{"formula": "Hf3S4Se2", "sg": "C2/m", "xc": "PBE+D3(BJ)", "unit cell volume (Z = 2) [Å³]": 405.9}
{"formula": "NpAs2", "sg": "P4/nmm", "xc": "PET-OMat-S (machine-learned potential)", "unit cell volume [Å³]": 126.6, "number of atoms in the cell": 6, "volume per atom [Å³]": 21.10}
{"formula": "Lu2Si2O7", "sg": "C2/m", "xc": "r2SCAN meta-GGA", "cell volume V (22 atoms) [Å³]": 275.9, "volume per atom [Å³]": 12.54}
{"formula": "zinc-blende InSb", "sg": "F-43m", "xc": "r2SCAN meta-GGA", "cell volume (Z = 4) [Å³]": 282.0}
{"formula": "NaAgCuAuS2", "sg": "I-4m2", "xc": "r2SCAN meta-GGA", "volume of the conventional unit cell [Å³]": 940.3, "number of atoms in the cell": 48}
{"formula": "Ta2NbAu", "sg": "P4/mmm", "xc": "DFT (PBEsol)", "cell volume V (4 atoms) [Å³]": 69.60}
{"formula": "Ga3AlPAs3", "sg": "P3m1", "xc": "BEEF-vdW", "unit-cell volume [Å³]": 185.8, "number of formula units Z": 1}
{"formula": "CrW", "sg": "Cmmm", "xc": "DFT (PBE)", "unit cell volume [Å³]": 56.35, "number of atoms in the cell": 4}
{"formula": "Ca2Ga6SiGe", "sg": "Amm2", "xc": "DFT (PBEsol)", "unit cell volume [Å³]": 404.2, "number of atoms in the cell": 20}
{"formula": "InGaSbAs", "sg": "R3m", "xc": "DFT (PBE)", "cell volume V (hexagonal axes) [Å³]": 361.2, "number of formula units Z": 3, "volume per atom [Å³]": 30.10}
{"formula": "MgZn7Se8", "sg": "F-43m", "xc": "r2SCAN meta-GGA", "unit-cell volume [Å³]": 1482, "number of formula units Z": 4, "volume per atom [Å³]": 23.16}
{"formula": "Hf5C4O", "sg": "Immm", "xc": "AM05", "unit cell volume [Å³]": 241.0, "number of formula units Z": 2}